{"compound": "inverse spinel CuGa2O4", "space_group": "Imma", "system": "(100) surface, ending in half a plane of CuO2 over Ga2O2", "method": "r²SCAN", "μ_loc (topmost Cu atoms) [μB]": 0.65}
{"compound": "Ti5TlSe8(100) slab", "space_group": "C2/m", "system": "terminated by Se over Ti", "method": "r²SCAN", "μ_loc (topmost Ti atoms) [μB]": 0.42}
{"compound": "RuV2Ti2(101) slab", "space_group": "I4/mmm", "system": "terminated by a half layer of Ru over V", "method": "r²SCAN", "μ_loc (topmost V atoms) [μB]": 2.00}
{"compound": "TiBr2 (titanium(II) bromide)", "space_group": "P-3m1", "system": "(10-13) slab, terminated by Br over Br, Ti and Br", "method": "r²SCAN+U+rVV10", "μ_loc (topmost Ti atoms) [μB]": 1.60}